First-principles data

Within r²SCAN, Ga7Ni2Y3 in Cmmm is found to have a SC gap of 0.14 meV, a relative spread of SC gap values of 60 %, a London magnetic penetration depth of 57 nm, a coherence length ξ of 540 nm, a phonon-enhanced Sommerfeld coefficient of 19 mJ/(K² mol of formula units) and a total density of states at EF (spin up + spin down) of 0.45 per eV per atom.

Within PBEsol with spin–orbit coupling, AuY2 in Pnma is found to have a SC gap of 0.066 meV, a London magnetic penetration depth of 110 nm, a coherence length ξ of 490 nm, a phonon-enhanced Sommerfeld coefficient of 9.6 mJ/(K² mol of formula units), a total density of states at EF (spin up + spin down) of 0.94 per eV per atom and a ħΩ_p of 2.2 eV.